crystal & symmetry & method & remark & bulk over shear modulus & longitudinal sound speed [km/s] & transverse sound speed [km/s] & mean sound speed [km/s] & Debye temperature [K] & minimum lattice thermal conductivity [W/(m K)] \\
\hline
BaMgAlGe2 & I-4m2 & r²SCAN & metallic, and in good metals electrons carry most of the heat & 1.63 & 4.31 & 2.50 & 2.78 & 287 & 0.62 \\